Computed values

compound & symmetry & theory & long-wave birefringence by independent particles on HSE06's bands & long-wave refractive index by independent particles on HSE06's bands \\
\hline
monoclinic lead copper selenide Pb5Cu2Se6 & Cm, monoclinic & HSE06 with independent particles, at long wavelengths & 0.260 & 3.60 \\